{"compound": "orthorhombic magnesium tin oxide MgSn2O3", "space_group": "Pnma", "method": "DFT-HSE06", "300 K lattice thermal conductivity (LTC) along a from the Peierls–Boltzmann equation using HSE06 [W/(m·K)]": 1.63, "κph,b (300 K, HSE06 BTE) [W/(m·K)]": 3.55, "lattice thermal conductivity along the c axis at room temperature (BTE, HSE06) [W/(m·K)]": 1.86, "Λ at κ_cum/κL = 0.5 (HSE06 phonon BTE, 300 K) [nm]": 8.9, "HSE06-BTE average κ_lat at room temperature with no isotope scattering [W/(m·K)]": 2.37, "fractional four-phonon scattering rate Γ4/Γ_tot of heat-carrying phonons at room temperature from the HSE06 Boltzmann transport equation (BTE) [%]": 23.4}
{"compound": "KFeCrF6", "space_group": "C2/c", "method": "DFT-HSE06", "calculated E_gap [eV]": 3.55}
{"compound": "monoclinic Li4VBr6F", "space_group": "Cm", "method": "DFT-HSE06", "maximum absolute local magnetic moment on V (atomic-sphere integration) [μ_B]": 1.83}
{"compound": "rhombohedral ordered Sn0.4Ge0.6", "space_group": "R-3m", "method": "DFT-HSE06", "remark": "doubtful", "calculated minimum direct band gap [eV]": 0.308}
{"compound": "trigonal TiV3W2 intermetallic", "space_group": "P-3m1", "method": "DFT-r2SCAN", "Ti 3d PDOS at EF (states/eV/Ti atom)": 0.35, "V 3d PDOS at EF (states/eV/V atom)": 0.64, "W 5d PDOS at EF (states/eV/W atom)": 0.25}
{"compound": "MoPt2-type VPt2", "method": "optB86b-vdW", "DOS within ~0.2 eV of EF [states/eV per atom]": 0.702, "avg. Fermi velocity vF [10⁵ m/s]": 4.559}
{"compound": "vacancy-ordered double perovskite Cs2PdI6", "method": "r2SCAN+rVV10", "remark": "may be too low, without LO-TO splitting", "highest lattice vibrational frequency [cm-1]": 199}
{"compound": "monoclinic MgBH5", "space_group": "C2/c", "method": "DFT-HSE06", "calculated E_gap [eV]": 5.59}